Calculated properties

AuNb2 (Fmmm) | DFT-r2SCAN | C11 204 GPa | C12 158 GPa | C13 163 GPa | C22 238 GPa | C23 125 GPa | C33 298 GPa